First-principles data

compound	theory	remark	average BEC of Ge [e]	average BEC of Se [e]	average BEC of Si [e]	average BEC of Te [e]
amorphous Ge29Si24Te31Se16	r²SCAN+rVV10	a learned potential made the glass	1.40	-1.82	1.26	-1.36